First-principles data

When Nb3W2Mo (space group P2/m, monoclinic) is calculated with HSE06 (remark: without LO-TO splitting), the highest Γ-point phonon frequency is 246 cm-1.
We ran r²SCAN+U on manganese pyroantimonate (Mn2Sb2O7) (space group Fd-3m, cubic) (remark: without LO-TO splitting) and found that its highest Γ-point phonon frequency is 860 cm-1.